formula  theory  trap energy ET − EV [eV]  activation energy for electron capture [eV]  log10 of the Shockley–Read–Hall lifetime [s]  internal quantum efficiency under 1000 A/cm² injection [%]
Sr impurity in a 10 nm Ga19In17N36 layer  VASP (HSE06 on PBE+U geometries)  0.7932  0.0872  -8.99  5.03